Computed values

r2SCAN+rVV10 predicts that a (001)-oriented GeAsTe$_2$ surface [Pmmm, orthorhombic] (outermost layer half a layer of GeTe, subsurface AsTe) has a surface energy of 0.4 J/m2.
DFT (r2SCAN) gives a (001)-oriented IrTaSi surface [Pnma, orthorhombic] (outermost layer Ta, subsurface Si) a surface energy of 3.1 J/m2.
DFT (PBEsol) predicts that the (110) surface of Pb4SnSeTe4 [I4mm] (12.7 Å film) has a surface energy of 0.2 J/m2.
DFT (r2SCAN) gives a (001)-oriented SrSeO$_3$ surface [P2$_1$/m, monoclinic] (outermost layer O, subsurface Se) a surface energy of 0.3 J/m2.